{"compound": "Rb3Tl2Br5", "space_group": "C2/m", "method": "r²SCAN+rVV10", "energy above hull [meV/atom]": 18, "cohesive energy [eV/atom]": 3.02, "density [g/cm³]": 4.61, "formation energy with spin-orbit coupling [eV/atom]": -1.519}